DFT results

Compound & Symmetry & System & Method & Remark & Result \\
\hline
LiBS2O8 & Pc, no. 7 & - & r2SCAN & - & B 2p electron count per atom (filled states) 1.1; mean energy of the filled boron 2p states measured from the valence band edge -7.53 eV; S 3p electron count per atom (filled states) 1.3; mean energy of the filled sulfur 3p states measured from the valence band edge -6.30 eV; O 2p electron count per atom (filled states) 4.9; mean energy of the filled oxygen 2p states measured from the valence band edge -2.88 eV \\
LuPtP & Pnma & - & r2SCAN & - & volume per atom 17.3 Å³ per atom \\
Ca2Au3Ge2 & C2/m & - & r2SCAN & - & CIELAB lightness 80; CIE a* -1; CIELAB yellow-blue coordinate b* 4; C* value in CIELAB color space 4 \\
Sr2RhTaO6 & I4/m & Rh vacancy & r2SCAN with HSE06 band edges & further charges may be stable & PL band width W(300 K) for electron capture by the -2 state 0.47 eV \\